First-principles data

compound & space group & functional & result \\
\hline
Ga2AlP3 & Imm2 & DFT (LDA) & volume of the conventional unit cell (Z = 2) 239.9 Å³; volume per atom 19.99 Å³ \\
tetragonal LaYNb2O8 & I-4, no. 82 & DFT-HSE06 & unit cell volume (24 atoms) 316.2 Å³ \\
trigonal TiWC & P3m1, no. 156 & PET-MAD-S 1.6 (machine-learned potential) & unit cell volume (Z = 1) 37.35 Å³ \\
rhombohedral iridium(VI) oxide & R-3c, no. 167 & r2SCAN+rVV10 & unit cell volume (hexagonal axes) 251.0 Å³; number of atoms in the cell 24; volume per atom 10.46 Å³ \\
monoclinic ZrTiSn2Te8 & P2/m, no. 10 & PBE+D3(BJ) & conventional cell volume 352.0 Å³; number of formula units Z 1; volume per atom 29.33 Å³ \\
rhombohedral tetraarsenic trisulfide & R3m, no. 160 & r2SCAN+rVV10 & unit cell volume (hexagonal axes, 21 atoms) 543.7 Å³; volume per atom 25.89 Å³ \\
cubic Li2CuBi & Fm-3m, no. 225 & WC & cell volume (16 atoms) 267.9 Å³ \\
MnCu2Sb & Fm-3m & DFT-PBEsol & cell volume V 237.5 Å³; number of atoms in the cell 16 \\
tetragonal CsNa2Au3 & P4/mmm, no. 123 & DFT-PBEsol & cell volume 151.9 Å³; number of formula units Z 1; volume per atom 25.31 Å³ \\
tetragonal Zr4CN & I-4m2, no. 119 & r2SCAN+SOC & cell volume V (12 atoms) 203.2 Å³ \\
Y2InGaO6 & P-6m2 & MACE-MPA-0+D3(BJ) (machine-learned potential) & cell volume V 135.1 Å³; number of formula units Z 1; volume per atom 13.51 Å³ \\
GaAl2As3 & P3m1 & DFT-PBEsol & unit cell volume 275.8 Å³; number of formula units Z 2 \\
orthorhombic Zn2PtO4 & Imma, no. 74 & DFT-r2SCAN & volume of the conventional unit cell 312.8 Å³; number of formula units Z 4 \\
tetragonal Sr2ScVO6 & I4/m, no. 87 & PET-MAD-S 1.6+D3(BJ) (machine-learned potential) & unit-cell volume (20 atoms) 241.2 Å³ \\
tetragonal Hf2IrGa8 & P4/mmm, no. 123 & DFT-r2SCAN & unit-cell volume (11 atoms) 185.6 Å³ \\
orthorhombic Eu3Rh & Pnma, no. 62 & DFT-r2SCAN & cell volume V 493.4 Å³; number of atoms in the cell 16; volume per atom 30.84 Å³ \\
cinnabar-type cadmium(II) telluride & - & DFT-PBE & unit cell volume 193.6 Å³; number of atoms in the cell 6 \\
tetragonal Ta2Ru & I4/mcm, no. 140 & DFT-PBEsol & cell volume 202.2 Å³; number of formula units Z 4 \\
Mg2Fe3Ge & R-3m & DFT-PBEsol & unit cell volume (hexagonal axes, Z = 3) 249.2 Å³ \\
tetragonal Ag2CdPbTe4 & I-42m, no. 121 & DFT-r2SCAN & unit cell volume 557.1 Å³; number of atoms in the cell 16; volume per atom 34.82 Å³ \\
trigonal La3MgP2N6 & P-3m1, no. 164 & DFT-r2SCAN & unit cell volume (Z = 1) 173.4 Å³; volume per atom 14.45 Å³ \\
monoclinic SrMg3Zn & P2_1/m, no. 11 & DFT-r2SCAN & unit cell volume (10 atoms) 258.4 Å³ \\
L21 ZrPd2Sn & - & DFT-HSE06 & unit cell volume 285.0 Å³; number of formula units Z 4; volume per atom 17.81 Å³ \\
tetragonal La15AgO24 & I4/m, no. 87 & DFT-r2SCAN & unit cell volume 1360 Å³; number of atoms in the cell 80 \\